orthorhombic K₂LiAlP₂ (Ibam), (101) surface, KP-terminated, with LiAl beneath, from the bulk band edges by HSE06 -> VBM depth below vacuum 3.82 eV
tetragonal Mg₂AgGaS₄ (I-42m), (100) surface, 14.2-Å-thick slab by LDA -> VBM depth below vacuum 6.23 eV
orthorhombic Rb₂Se₅ (P2₁2₁2₁), (100) surface, terminated by a half layer of Se, with Rb beneath, from the bulk band edges by HSE06 -> VBM depth below vacuum 4.94 eV
orthorhombic BaGa₂O₄ (Cmc2₁), (010) surface, Ba-terminated, with BaO₂ beneath, from the bulk band edges by r²SCAN -> VBM depth below vacuum 4.79 eV
zircon ScVO₄, (100) surface, O-terminated, with ScVO₂ beneath, from the bulk band edges by r²SCAN -> VBM depth below vacuum 8.21 eV
monoclinic NaO₂Cl (C2/c), (100) surface, 8.7-Å-thick slab by r2SCAN+rVV10 -> VBM depth below vacuum 5.51 eV
Pb2HgO2Cl2 (C2/m), sheet, 1 layer by LDA -> VBM depth below vacuum 6.15 eV
monoclinic Re₃S₄Br (P2₁/c), (011) surface, Br-terminated, with S beneath, from the bulk band edges by HSE06 -> VBM depth below vacuum 6.94 eV